Within r2SCAN+U and HSE06, potassium iron molybdenum oxide (KFeMo2O8) (P-3m1, #164) is found to have an ε_∞ of 3.35, an ionic contribution to the dielectric constant of 5.55, an index of refraction (n) of 1.83, a linear birefringence of 0.107, a sub-gap reflectivity R of 0.086 and an electronic polarizability α_e of 20.8 Å³ per formula unit.
nickel zirconium oxide (NiZrO3) (R-3, #148) was studied in mTASK, where its net magnetic moment μ equals 0.40 μB per atom.